crystal; space group; functional; result
hexagonal Nb₄AuAlC₂ (niobium gold aluminum carbide); No. 187; r²SCAN; "cell volume 118.4 Å³; number of atoms in the cell 8"
tetragonal Cd₂SnMg₂Se₅ (cadmium tin magnesium selenide); No. 107; MACE-MPA-0 (machine-learned potential); "cell volume V 470.7 Å³; number of formula units Z 2"
VOCl; Pmmn; rVV10; unit cell volume (6 atoms) 98.66 Å³
tetragonal La-Ni-Cu-Al compound LaNiCuAl₂; No. 129; r²SCAN; "volume of the unit cell 181.9 Å³; number of atoms in the cell 10"